formula, space group, case, functional, strain along the (0001) plane normal [%]
rhombohedral Ag2KPCl6, R3, +2% biaxial strain parallel to (0001), HSE06, -2.565
trigonal MnNaCs2H6, P-3m1, +3% biaxial strain parallel to (0001), PBEsol, 0.211
rhombohedral Ga2B5N6P, R3m, -1% biaxial strain parallel to (0001), r²SCAN, 0.322
trigonal AlIn2P2As, P3m1, -1.6% biaxial strain parallel to (0001), HSE06, 0.887